Computed values

Ga₄Sb₃As in P4̄3m, #215, temperature: 900, bands: hse06, carriers: electrons, doping: 19 / strained cells' levels (r2SCAN, without spin-orbit coupling) / conduction-band deformation potential 7.1 eV